Calculated properties

Task: estimate the r²SCAN result for MnRh5Pt6 (space group Immm).
Answer: mean Bader charge (Mn) 1.05 e, mean Bader charge (Rh) 0.15 e and mean Bader charge (Pt) -0.30 e

Q: What does r²SCAN+rVV10 give for C14H14N6O (space group Cc)?
A: The mean Bader charge (C) is 0.31 e, the mean Bader charge (O) is -1.09 e and the mean Bader charge (N) is -0.80 e.

Q: What does r²SCAN give for CsTl2In3F12 (space group R-3m)?
A: The mean Bader charge (Cs) is 0.93 e, the mean Bader charge (Tl) is 0.89 e, the mean Bader charge (In) is 2.21 e and the mean Bader charge (F) is -0.78 e.

Task: estimate the r²SCAN result for MnPd3Cu2 (space group P-3m1).
Answer: mean Bader charge (Mn) 0.93 e, mean Bader charge (Pd) -0.44 e and mean Bader charge (Cu) 0.19 e

Task: estimate the r²SCAN+rVV10 result for TlGeCl3 (space group P2_1/m).
Answer: mean Bader charge (Tl) 0.77 e, mean Bader charge (Ge) 1.11 e and mean Bader charge (Cl) -0.63 e

Task: estimate the r²SCAN result for Mg2HfZrRh4 (space group P4/mmm).
Answer: mean Bader charge (Mg) 1.58 e, mean Bader charge (Hf) 1.66 e, mean Bader charge (Zr) 1.65 e and mean Bader charge (Rh) -1.62 e

Task: estimate the r²SCAN result for InTiSe2 (space group R3m).
Answer: mean Bader charge (In) 0.40 e, mean Bader charge (Ti) 1.66 e and mean Bader charge (Se) -1.03 e

Q: What does r²SCAN give for Ta5Au (space group Cmmm)?
A: The mean Bader charge (Ta) is 0.31 e and the mean Bader charge (Au) is -1.56 e.

Task: estimate the r²SCAN+U result for hexagonal RbNiF3 (space group P6_3/mmc).
Answer: mean Bader charge (Rb) 0.91 e, mean Bader charge (Ni) 1.48 e and mean Bader charge (F) -0.80 e

Task: estimate the r²SCAN result for KLa(NH2)4 (space group C2/c).
Answer: mean Bader charge (K) 0.84 e, mean Bader charge (La) 2.14 e, mean Bader charge (N) -1.37 e and mean Bader charge (H) 0.31 e

Q: What does r²SCAN give for YNi2Sn2 (space group I4/mmm)?
A: The mean Bader charge (Y) is 1.73 e, the mean Bader charge (Ni) is -0.52 e and the mean Bader charge (Sn) is -0.34 e.

Task: estimate the r²SCAN result for HfCoGe2 (space group P4/nmm).
Answer: mean Bader charge (Hf) 1.63 e, mean Bader charge (Co) -0.36 e and mean Bader charge (Ge) -0.64 e

Q: What does r²SCAN+U give for Sr5Ca3MnFe7O24 (space group Cm)?
A: The mean Bader charge (Sr) is 1.62 e, the mean Bader charge (Ca) is 1.64 e, the mean Bader charge (Mn) is 1.97 e, the mean Bader charge (Fe) is 1.97 e and the mean Bader charge (O) is -1.20 e.

Q: What does r²SCAN give for PtCuZn2 (space group P4/mmm)?
A: The mean Bader charge (Pt) is -0.95 e, the mean Bader charge (Cu) is 0.08 e and the mean Bader charge (Zn) is 0.43 e.

Task: estimate the r²SCAN+rVV10 result for RbGa3I4 (space group Cmmm).
Answer: mean Bader charge (Rb) 0.80 e, mean Bader charge (Ga) 0.57 e and mean Bader charge (I) -0.62 e

Task: estimate the r²SCAN result for Y4GaGe3 (space group Pmm2).
Answer: mean Bader charge (Y) 1.54 e, mean Bader charge (Ga) -1.36 e and mean Bader charge (Ge) -1.60 e